Computed values

Formula & Symmetry & Functional & Remark & Result \\
\hline
LaNdCo2 & R3m, #160 & DFT-r2SCAN & - & volume of the unit cell (hexagonal axes) 307.0 Å³; number of atoms in the cell 12; volume per atom 25.58 Å³ \\
Mn5Rh & Amm2, #38 & SevenNet-0 (machine-learned potential) & - & unit-cell volume 138.7 Å³; number of formula units Z 2; volume per atom 11.56 Å³ \\
TaMoCo4 & P-3m1, #164 & DFT-HSE06 & doubtful & unit-cell volume (Z = 2) 156.1 Å³; volume per atom 13.01 Å³ \\
NO2 & P-1, #2 & r²SCAN+D3(BJ) & doubtful: two programs disagree under rVV10 & conventional cell volume 77.46 Å³; number of formula units Z 2; volume per atom 12.91 Å³ \\
C18H4F4N4Te4 & P-1, #2 & HSE06+D3 & - & unit cell volume 490.8 Å³; number of atoms in the cell 34; volume per atom 14.43 Å³ \\
Hg2Mg2SeTe3 & P3m1, #156 & r²SCAN-L & - & cell volume 266.7 Å³; number of atoms in the cell 8; volume per atom 33.34 Å³ \\
Pt2S3Se & Cm, #8 & r²SCAN+D3(BJ)+SOC & - & cell volume V 231.3 Å³; number of atoms in the cell 12 \\
Y2Mn12As7 & P-6, #174 & DFT-r2SCAN & - & cell volume 340.4 Å³; number of formula units Z 1 \\
Pb2SeBr2 & R-3m & rVV10 & - & volume of the conventional unit cell (hexagonal axes, Z = 3) 499.7 Å³ \\
Pb2ZrNbO6 & P4/mmm, #123 & DFT-PBEsol & - & unit cell volume 137.0 Å³; number of formula units Z 1 \\
LiPd2H & P-3m1, #164 & DFT-r2SCAN & - & cell volume V (4 atoms) 45.40 Å³ \\
Zn3FeN3 & Pm, #6 & DFT-r2SCAN & - & cell volume V (Z = 2) 162.5 Å³ \\
KRhSe2 & C2/m, #12 & DFT-PBEsol & - & volume of the unit cell 180.5 Å³; number of formula units Z 2; volume per atom 22.57 Å³ \\
NbIrGe & Pnma, #62 & DFT-r2SCAN & - & unit-cell volume (Z = 4) 187.0 Å³ \\
Zn3Al3As2PS3 & Cm & PET-OMat-S (machine-learned potential) & - & unit cell volume (Z = 2) 514.9 Å³; volume per atom 21.45 Å³ \\
BaNiP & P63/mmc, #194 & DFT-r2SCAN & - & cell volume (6 atoms) 132.1 Å³ \\
MgCdTe2 & R3m, #160 & DFT-r2SCAN & - & unit-cell volume (hexagonal axes) 414.0 Å³; number of atoms in the cell 12 \\
Li2BeF4 & Fd-3m & DFT-r2SCAN & - & unit cell volume (Z = 8) 460.3 Å³; volume per atom 8.220 Å³ \\
V2OF2 & P-3m1, #164 & r²SCAN+U & - & cell volume V (5 atoms) 57.50 Å³ \\
CsRbPtCl3Br3 & R3m, #160 & DFT (LDA) & - & unit cell volume (hexagonal axes, 27 atoms) 745.4 Å³; volume per atom 27.61 Å³ \\
PdPt3Ag4 & C222, #21 & PET-MAD-S 1.6 (machine-learned potential) & - & volume of the unit cell 258.6 Å³; number of formula units Z 2 \\
Cu2MnGeS4 & I-4 & r²SCAN+rVV10 & - & unit cell volume (Z = 2) 300.0 Å³; volume per atom 18.75 Å³ \\
LaGa4Al & Cmcm, #63 & SevenNet-0 (machine-learned potential) & - & unit cell volume (Z = 4) 489.8 Å³ \\
Ce2O3 & P-3m1 & r²SCAN+U & - & volume of the conventional unit cell (Z = 1) 79.30 Å³ \\